Computed values

Q: What does DFT-r2SCAN give for orthorhombic Mg$_2$Si$_5$N$_8$ (Pmn2$_1$)?
A: The net magnetic moment is 0.00 μB per atom.

Q: What does r2SCAN+rVV10 give for monoclinic RbPaBr$_5$ (C2/c)?
A: The net magnetic moment is 0.00 μB per atom.

Q: What does r2SCAN+U give for cubic Ba$_3$Fe$_2$O$_5$Br$_2$ (I2$_1$3)?
A: The net magnetic moment is 0.00 μB per atom.

Q: What does r2SCAN+D3(BJ) give for a film, in (001) orientation, of ordered Mg$_{0.5}$Zn$_{0.5}$O (about 12 Å thick ({110} on the underlying cubic axes), with Cu for the outermost Zn)?
A: The net magnetic moment is 0.12 μB per atom.

Q: What does DFT-r2SCAN give for Hf4VC3P2 (P-3m1)?
A: The net magnetic moment is 0.00 μB per atom.

Task: estimate the DFT-r2SCAN result for rhombohedral ScHf$_4$C$_3$N$_2$ (R-3m).
Answer: net magnetic moment 0.00 μB per atom

Q: What does r2SCAN+U+rVV10 give for MgFeCl5 (C2/c)?
A: The net magnetic moment is 0.00 μB per atom.

Task: estimate the r2SCAN+rVV10 result for monoclinic MoGaOBr$_4$ (C2) (on the lattice of MoGaOCl4).
Answer: net magnetic moment 0.14 μB per atom

Task: estimate the r2SCAN+rVV10 result for monoclinic Tl$_3$GaCr$_2$Te$_6$ (C2/m).
Answer: net magnetic moment 0.50 μB per atom

Task: estimate the r2SCAN+U result for trigonal Ba$_6$Co$_{11}$Ga$_2$O$_{26}$ (P-3m1).
Answer: net magnetic moment 0.16 μB per atom

Q: What does r2SCAN+U give for trigonal LiAc$_3$Fe$_2$O$_9$ (P-3m1)?
A: The net magnetic moment is 0.53 μB per atom.

Task: estimate the r2SCAN+rVV10 result for trigonal BiGeTe$_2$ (P-3m1).
Answer: net magnetic moment 0.00 μB per atom

Task: estimate the r2SCAN+rVV10 result for rhombohedral RbYbS$_2$ (R-3m).
Answer: net magnetic moment 0.00 μB per atom

Task: estimate the DFT-r2SCAN result for monoclinic FrAm(PO$_4$)$_2$ (C2/m).
Answer: net magnetic moment 0.33 μB per atom

Q: What does DFT-r2SCAN give for the (11-20) surface of SrMnTeO6 (P312) (10.2 Å film)?
A: The net magnetic moment is 0.33 μB per atom.

Q: What does r2SCAN+U give for ZnCoF6 (R-3)?
A: The net magnetic moment is 0.00 μB per atom.

Task: estimate the DFT-r2SCAN result for tetragonal Pd$_4$BeI (I4/mmm).
Answer: net magnetic moment 0.00 μB per atom

Task: estimate the DFT-r2SCAN result for tetragonal Sc$_2$Ta$_2$N (P4/nmm) (remark: the magnetic order is undecided).
Answer: net magnetic moment 0.10 μB per atom

Q: What does DFT-r2SCAN give for tetragonal CaPaNb$_2$O$_8$ (I-4)?
A: The net magnetic moment is 0.00 μB per atom.

Task: estimate the DFT-r2SCAN result for monoclinic ScTi$_2$S$_4$ (C2/m).
Answer: net magnetic moment 0.00 μB per atom

Task: estimate the DFT-r2SCAN result for tetragonal CeNi$_2$Si$_2$ (I4/mmm).
Answer: net magnetic moment 0.10 μB per atom

Task: estimate the DFT-r2SCAN result for orthorhombic HfZrC (Imma).
Answer: net magnetic moment 0.00 μB per atom

Q: What does r2SCAN+U give for cubic Ba$_2$CrSbO$_6$ (Fm-3m)?
A: The net magnetic moment is 0.00 μB per atom.

Q: What does r2SCAN+U+rVV10 give for triclinic LiMnCl$_4$ (P-1)?
A: The net magnetic moment is 0.00 μB per atom.